Cs₂TlVSe₄ (space group I-42m), -0.75% uniaxial strain along [110]
functional: DFT-PBEsol
softest optical mode frequency at q = 0 (negative if unstable): 31.56 cm⁻¹

Cr₃MnAl₂ (space group P4mm)
functional: DFT-PBEsol
softest optical mode frequency at q = 0 (negative if unstable): 162.5 cm⁻¹

AgAlSiTe₄ (space group I-4)
functional: PET-MAD-S 1.6+D3(BJ) (machine-learned potential)
softest optical mode frequency at q = 0 (negative if unstable): 45.70 cm⁻¹
κ_l,avg (300 K): 2.366 W/(m K)
in-plane (⊥ c) lattice thermal conductivity at 300 K: 2.319 W/(m K)
c-axis κ_lat at 300 K: 2.460 W/(m K)
average lattice thermal conductivity of the isotopically pure crystal at 300 K: 2.403 W/(m K)

Al₂SnSe (space group I-42d), +3% biaxial strain in the (110) plane
functional: DFT-r2SCAN
softest optical mode frequency at q = 0 (negative if unstable): 74.75 cm⁻¹

chalcopyrite CuAlSe2 (space group I-42d)
functional: DFT-r2SCAN
softest optical mode frequency at q = 0 (negative if unstable): 64.50 cm⁻¹
κ_l,avg (300 K): 5.851 W/(m K)
in-plane (⊥ c) lattice thermal conductivity at 300 K: 5.709 W/(m K)
average lattice thermal conductivity of the isotopically pure crystal at 300 K: 5.903 W/(m K)

Ca₂AgAuO₄ (space group C2/m)
functional: CAM-B3LYP
softest optical mode frequency at q = 0 (negative if unstable): 73.30 cm⁻¹

LaAu₂Al (space group R-3m)
functional: HSE12s
softest optical mode frequency at q = 0 (negative if unstable): 79.44 cm⁻¹

Rb2LiBi (space group Cmcm), -2% biaxial strain in the (001) plane
functional: DFT-HSE06
softest optical mode frequency at q = 0 (negative if unstable): 37.83 cm⁻¹

Au4CuIn (space group F-43m)
functional: MACE-MPA-0 (machine-learned potential)
softest optical mode frequency at q = 0 (negative if unstable): -64.69 cm⁻¹

AcZn2PN4 (space group I-42m), +2.25% biaxial strain in the (100) plane
functional: DFT-PBEsol
softest optical mode frequency at q = 0 (negative if unstable): 138.0 cm⁻¹
direction-averaged optical dielectric constant: 6.808
long-wavelength index of refraction (isotropic average): 2.609

ZrSnO₄ (space group I4₁md)
functional: DFT-r2SCAN
softest optical mode frequency at q = 0 (negative if unstable): 74.21 cm⁻¹

coesite (SiO₂)
functional: DFT-r2SCAN
softest optical mode frequency at q = 0 (negative if unstable): 79.53 cm⁻¹
direction-averaged optical dielectric constant: 2.538
long-wavelength index of refraction (isotropic average): 1.593
experiment: refractive index 1.596 (coesite, single value); SiO2 (α-quartz, P3121): electronic permittivity 2.4